Computed values

Crystal, Symmetry, Functional, Remark, Result
ZrIr2Pt, P4/mmm, r²SCAN+rVV10, -, volume of the conventional unit cell 62.07 Å³; number of formula units Z 1
Ca4Rh3CuH12, Im-3m, DFT (r2SCAN), -, unit cell volume (Z = 2) 383.6 Å³
NbV3O10, P-4m2, r²SCAN+rVV10, -, cell volume (14 atoms) 179.2 Å³; volume per atom 12.80 Å³
SiI4, Pa-3, hybrid DFT (HSE06), -, cell volume V 2258 Å³; number of atoms in the cell 40
ZnIn2S4, P63mc, vdW-DF, -, unit-cell volume 350.3 Å³; number of atoms in the cell 14
Mn3Pt, Pm-3m, DFT (PBEsol), not the ground state; doubtful, unit cell volume (4 atoms) 46.66 Å³; volume per atom 11.67 Å³
wurtzite ZnO, P63mc, PBE+D3(BJ), -, cell volume V (Z = 2) 48.86 Å³
Rb2HgTeS, P2_1/m, r²SCAN+rVV10, -, unit cell volume (Z = 2) 378.1 Å³; volume per atom 37.81 Å³
Ti2Zr2O, P4/mmm, DFT (r2SCAN), -, unit cell volume (Z = 1) 83.45 Å³
FeNiSi, P6_3/mmc, DFT (r2SCAN), -, volume of the unit cell (Z = 2) 66.96 Å³
Zr5PdBi3, P6_3/mcm, DFT (r2SCAN), -, unit cell volume (18 atoms) 401.6 Å³
Pb2MgZn7Sn2O8, P1, r²SCAN+rVV10, -, cell volume 306.2 Å³; number of formula units Z 1
Hg4CdSe4Te, Imm2, SOGGA11, -, conventional cell volume 672.9 Å³; number of formula units Z 2
LaSc5Ir4, P4/mmm, DFT (r2SCAN), -, volume of the unit cell (10 atoms) 192.9 Å³; volume per atom 19.29 Å³
Co3Pd3Ni, R3m, DFT (r2SCAN), -, "unit cell volume (hexagonal axes, 21 atoms) 269.2 Å³"
Zr2Sn2C, P-3m1, DFT (r2SCAN), -, cell volume (5 atoms) 100.9 Å³; volume per atom 20.17 Å³